Task: estimate the DFT-PBE result for EuOHCl (space group P63mc).
Answer: largest atomic moment 6.69 μB, magnetisation 1.10 T and lead of parallel spins over the best other order 2 meV per magnetic atom

Q: What does DFT-r2SCAN give for HgK4As2 (space group R-3m)?
A: The density is 3.16 g/cm³, the energy above competing phases is -84 meV/atom and the cohesive energy is 1.94 eV/atom.